manganese iron magnesium nitride (MnFe<sub>2</sub>MgN) [P4/mmm, #123], +2% isotropic strain within the (001) plane by LDA+SOC → net magnetization 0.77 Bohr magnetons per atom
CsDyS2 [R-3m], on the lattice of CsLuS2 by DFT-PBEsol → average nearest-neighbor distance 2.878 Å, average Dy-site bond length (6 nearest neighbors) 2.713 Å